Simulation summary

Calculations on cubic Cs2ScCrF6 (space group Fm-3m) with r²SCAN+U yield a ρ_calc of 4.50 g/cc and a formation energy ΔEcp relative to the most competing phases of 165 meV per atom.
With DFT (r2SCAN), we obtain for orthorhombic Na3TbHg2Pb2 (space group Fmm2) a ρ_calc of 8.40 g/cc and an electronic density of states at the Fermi level N(EF) of 0.256 per eV per atom.
Calculations on rhombohedral ordered Mg0.5Zn0.5O (space group R-3m) with a calculation of effective masses (r²SCAN on HSE06's structure, without spin-orbit coupling) yield an average effective mass of holes of 2.17 mₑ, a conduction-band density of states effective mass of 0.30 mₑ, a lightest principal electron mass of 0.30 mₑ, a maximum directional electron effective mass of 0.31 mₑ, an energy of the next band above the CBM at the same k-point, relative to the CBM of 4.04 eV and a density of states effective mass of holes mdh of 4.03 mₑ.
With DFT (r2SCAN), we obtain for YTlSe2 (space group R-3m) a calculated Eg (direct) of 2.258 eV.
Calculations on tetragonal InAl2P2As (space group I-4m2) with hybrid DFT (HSE06) yield a calculated Eg (direct) of 2.535 eV.
With DFT (PBE), we obtain for tetragonal YScP2O8 (space group I-4m2) (remark: doubtful: it includes the strain energy of another functional's geometry) an energy of mixing ΔE_mix (reference states: ScPO4 and YPO4, both in space group I41/amd) of 17.98 meV per atom.
Calculations on neutral titanium on the bismuth site (site 2 of 2) in rhombohedral MgBi2TiO6 (space group R3) (30-atom supercell) with revPBE yield a net magnetic moment of the simulation cell (spin only) of 1 μB and a largest single-site spin moment (m_max) of 0.367 μB.
Calculations on NaCl-type strontium selenide with GW (G₀W₀@PBEsol) yield a calculated Eg (direct) of 4.059 eV. Experiment gives it a smallest direct gap of 4.47 eV (NaCl structure, 2 K, at X).
With GW (G₀W₀@r²SCAN), we obtain for hexagonal potassium arsenide (space group P6_3/mmc) a calculated energy band gap of 0.96 eV.
Calculations on LiInW2O8 (space group C2/c) with hybrid DFT (HSE06) yield a magnetization M of 0.00 Bohr magnetons per atom.
With r²SCAN+U, we obtain for orthorhombic MnFeNbO6 (space group Pna2_1) (element: Li) an average binding energy Eb of Li in the voids of the host lattice of 3.64 eV atom⁻¹, an average lithium insertion voltage of 3.64 V, a volumetric strain ΔV/V0 due to filling with Li of 8.7 %, a lithium uptake in atoms per formula unit of 1 and an E_hull of the Li-filled phase (that phase excluded from the hull) of 49 meV per atom.
Calculations on rhombohedral ScAc3O6 (space group R3) with DFT (r2SCAN) yield a calculated Kane energy at the minimum direct band gap of 2.35 eV.